First-principles data

Calculations on P3$_{2}$21 SiO$_{2}$ (10$\bar{1}$0) on R$\bar{3}$c Ga$_{2}$O$_{3}$ (01$\bar{1}$2) with r2SCAN+rVV10 yield a shortest distance across of 1.64 Å.
With r2SCAN+rVV10, we obtain for La$_{6}$S$_{3}$Se$_{2}$Te [C2/m] a band centre from the Fermi level (filled shells, Te 5p) of -3.83 eV, an electrons per atom (filled shells, Se 4p) of 4.5, a band centre from the Fermi level (filled shells, Se 4p) of -4.20 eV, an electrons per atom (filled shells, S 3p) of 4.4 and a band centre from the Fermi level (filled shells, S 3p) of -4.77 eV.
Calculations on n-type conduction in Ga$_{2}$S$_{2}$Se$_{2}$Zn [C2] with HSE06+SOC yield a Seebeck coefficient at 600 K (doping 1e+18 per cm³) of -384 μV/K, a Seebeck coefficient at 600 K (doping 1e+19 per cm³) of -197 μV/K and a Seebeck coefficient at 600 K (doping 1e+20 per cm³) of -71 μV/K.
With r²SCAN, we obtain for ordered NiGa$_{0.8}$Al$_{0.2}$ [P4/mmm] an absorption of a small sphere in water (400 to 700 nm) of 21 μm²/μm³ and an absorption of a small sphere in water (700 to 1350 nm) of 11 μm²/μm³.
Calculations on LaNiMnGe2 [F222] with HISS yield a net magnetic moment of 0.90 μB per atom.
Calculations on Sn$_{3}$Ti$_{2}$ [Cmce] with r²SCAN yield a plasma frequency of 2.22 eV, a rms Fermi velocity of 3.13 ×10⁵ m/s, a resistivity times mean free path of 34.7 ×10⁻¹⁶ Ω m², a lowest plasma frequency of 1.72 eV, a highest plasma frequency of 2.68 eV and a resistivity times mean free path along best axis of 25.2 ×10⁻¹⁶ Ω m².
With r2SCAN+U, we obtain for BaCrF$_{5}$ [C2/c] a Curie Weiss temperature of -11 K.
With r²SCAN, we obtain for In$_{2}$La$_{2}$Si [Cmcm] a net magnetic moment of 0.09 μB per atom.
With HSE, we obtain for Br$_{6}$Rb$_{2}$ScTl [R$\bar{3}$] a calculated band gap of 3.99 eV.
With r2SCAN with HSE06 band edges, we obtain for a F-for-O substitution in B$_{2}$Ba$_{2}$MgO$_{6}$ [R$\bar{3}$m] a transition level above valence band (+1/-1) of 4.15 eV and a transition level below conduction band (+1/-1) of 2.46 eV.
Calculations on chalcopyrite silver aluminium selenide with r²SCAN yield a percent change of axes for 1 percent of volume (a) of 0.29 and a percent change of axes for 1 percent of volume (c) of 0.43.
With r2SCAN with HSE06 band edges, we obtain for a Ba vacancy in BaFPZn [P4/nmm] a transition level above valence band (0/-1) of 0.05 eV, a transition level below conduction band (0/-1) of 1.18 eV, a transition level above valence band (-1/-2) of 0.19 eV and a transition level below conduction band (-1/-2) of 1.04 eV.
Calculations on V3Sb2S6 [P63/mcm] with r²SCAN yield an electrons per atom (filled shells, Sb 5s) of 1.9, a band centre from the Fermi level (filled shells, Sb 5s) of -9.03 eV, an electrons per atom (filled shells, Sb 5p) of 2.8, a band centre from the Fermi level (filled shells, Sb 5p) of -3.19 eV, an electrons per atom (filled shells, V 3d) of 3.9 and a band centre from the Fermi level (filled shells, V 3d) of -2.46 eV.
Calculations on YCu3Te3 [R-3] with r2SCAN shifted to the HSE06 gap yield a refractive index at long wavelengths of 3.28, an electronic permittivity of 10.7, a refractive index at 589 nm of 4.36, a birefringence at long wavelengths of 0.144, a birefringence at 589 nm of 0.062 and an onset of direct absorption at 1 per μm of 1.86 eV.
Calculations on Ba$_{2}$GaGeN [P2$_{1}$/m] with r2SCAN+SOC (remark: The undoped crystal's own electrons and holes change the coefficient by 10 μV/K or more up to 10¹⁹ per cm³ at 300 K, up to 10²⁰ at 600 K and up to 10²⁰ at 900 K, and the second set's often at heavier doping and lower temperature too. Those values hang on the gap, and on giving electrons and holes the same relaxation time. r2SCAN usually makes a gap too narrow. HSE06 gives these bands a gap of 0.37 eV) yield a undoped conductivity over relaxation time (300 K) of 0.44 ×10¹⁸ per Ω m s, a undoped conductivity over relaxation time (600 K) of 3.3 ×10¹⁸ per Ω m s and a undoped conductivity over relaxation time (900 K) of 7.6 ×10¹⁸ per Ω m s.
Calculations on Ni$_{7}$Ti$_{5}$(10$\bar{1}$0) surface [P$\bar{3}$m1] (12.4 Å thick) with r²SCAN yield a calculated band gap of 0.00 eV.